First-principles data

compound	symmetry	method	remark	net moment m per formula unit [Bohr magnetons]
FeNiSb₄	P2₁/c, #14	r2SCAN	-	0.00
MoFeIrSn	R3m, #160	r2SCAN	-	0.00
KV3Ge2O9	P63/mmc	r2SCAN	other calculations of this phase find no net moment	6.0
AlNb₃N₄	Pm3̄m, #221	r2SCAN	-	0.00